Ga2NSb (Pmc21), -1.2% uniaxial strain along [100] by PET-OMat-S (machine-learned potential) → min. optical phonon freq. at Γ (imag. as negative) 54.05 cm-1
ordered TiVSi0.5Ge0.5 (I4mm) by GAM → mean atomic volume 14.3 A^3/atom